* YAuC (space group C2/m): r2SCAN unit cell volume (Z = 4) 227.9 Å³